Calculated properties

Fe$_{3}$PtAl$_{3}$Si [R3], double counting: fixed, bands: pbesol, kelvin: 600 | PBEsol+DMFT at 600 K with a fixed double counting | magnetic ions' share of the states at the poorer edge of the gap by DMFT, taken as 0 if there is no gap or a wide band sets it: 0.00 %